{"formula": "YIn2AlS6", "sg": "C2/c", "xc": "r2SCAN+rVV10", "Vzz(Y) [×10²¹ V/m²]": -5.47, "yttrium electric field gradient (EFG) asymmetry parameter": 0.70, "Vzz(In) [×10²¹ V/m²]": -10.2, "indium electric field gradient (EFG) asymmetry parameter": 0.44, "size of the In NMR quadrupolar coupling CQ [MHz]": 191, "position of the highest-frequency peak in the indium NQR spectrum [MHz]": 31.4}